{"formula": "potassium sodium manganese chloride KNaMnCl6", "sg": "No. 149", "xc": "HISS", "cell volume [Å³]": 259.8, "number of atoms in the cell": 9, "volume per atom [Å³]": 28.87}
{"formula": "lithium thallium chloride LiTlCl4", "sg": "No. 12", "xc": "r2SCAN+rVV10", "cell volume (12 atoms) [Å³]": 285.5, "volume per atom [Å³]": 23.79}
{"formula": "molybdenum platinum silicide MoPt3Si2", "sg": "No. 123", "xc": "r2SCAN+rVV10", "cell volume (Z = 1) [Å³]": 86.19}
{"formula": "thallium manganese iron sulfide Tl3MnFeS4", "sg": "No. 1", "xc": "DFT-r2SCAN", "cell volume (9 atoms) [Å³]": 241.7}
{"formula": "DyCuS2", "sg": "R-3m", "xc": "DFT-r2SCAN", "cell volume (hexagonal axes) [Å³]": 303.5, "number of atoms in the cell": 12}
{"formula": "In2CO", "sg": "P-6m2", "xc": "DFT (LDA)", "cell volume (4 atoms) [Å³]": 59.45}
{"formula": "iron gallium silicide Fe10Ga5Si", "sg": "No. 71", "xc": "DFT-PBEsol", "cell volume [Å³]": 374.0, "number of atoms in the cell": 32, "volume per atom [Å³]": 11.69}
{"formula": "platinum germanide Pt3Ge", "sg": "No. 74", "xc": "DFT-r2SCAN", "cell volume (Z = 4) [Å³]": 245.6, "volume per atom [Å³]": 15.35}
{"formula": "Co3PdGeSi3", "sg": "Pm", "xc": "DFT-PBEsol", "cell volume [Å³]": 99.87, "number of atoms in the cell": 8}
{"formula": "rock-salt lithium chloride", "sg": "No. 225", "xc": "DFT-r2SCAN", "cell volume (Z = 4) [Å³]": 132.0}
{"formula": "lithium strontium oxide Li2SrO2", "sg": "No. 164", "xc": "MACE-MPA-0 (machine-learned potential)", "cell volume (Z = 1) [Å³]": 61.59}
{"formula": "W-Co compound WCo2", "sg": "No. 227", "xc": "DFT-r2SCAN", "remark": "doubtful", "cell volume (24 atoms) [Å³]": 295.0}
{"formula": "magnesium zinc oxide Mg2Zn5O7", "sg": "No. 160", "xc": "r2SCAN+rVV10", "cell volume (hexagonal axes) [Å³]": 491.7, "number of atoms in the cell": 42}
{"formula": "Al-Co compound Al2Co", "sg": "No. 123", "xc": "optB86b-vdW", "cell volume [Å³]": 44.25, "number of atoms in the cell": 3}
{"formula": "Hf3ZrCN2", "sg": "No. 107", "xc": "DFT-r2SCAN", "cell volume (14 atoms) [Å³]": 191.9}
{"formula": "monoclinic dimagnesium diborate", "xc": "DFT-r2SCAN", "cell volume [Å³]": 342.4, "number of formula units Z": 4, "volume per atom [Å³]": 9.510}
{"formula": "Ca-Pt-Zn compound CaPtZn", "sg": "No. 216", "xc": "DFT-r2SCAN", "cell volume [Å³]": 267.7, "number of formula units Z": 4}
{"formula": "tin zinc oxide SnZn4O5", "sg": "No. 160", "xc": "DFT-PBE", "cell volume (hexagonal axes) [Å³]": 405.1, "number of atoms in the cell": 30, "volume per atom [Å³]": 13.50}
{"formula": "rock-salt HfN", "sg": "Fm-3m", "xc": "DFT-PBE", "cell volume (8 atoms) [Å³]": 94.17, "volume per atom [Å³]": 11.77}
{"formula": "In4AsPSb2", "sg": "I-4", "xc": "DFT-HSE06", "cell volume [Å³]": 492.8, "number of atoms in the cell": 16, "volume per atom [Å³]": 30.80}
{"formula": "CdAl2SiO6", "sg": "No. 187", "xc": "DFT-PBEsol", "cell volume (Z = 1) [Å³]": 112.4}
{"formula": "K3SbSeS3", "sg": "R3c", "xc": "r2SCAN+rVV10", "cell volume (hexagonal axes) [Å³]": 1401, "number of atoms in the cell": 48}
{"formula": "Ba-Ir-Ni compound BaIr2Ni", "sg": "No. 160", "xc": "HSEsol", "cell volume (hexagonal axes, 12 atoms) [Å³]": 260.4}
{"formula": "Co6B2Pb5", "sg": "No. 189", "xc": "DFT-PBE", "cell volume (13 atoms) [Å³]": 205.0}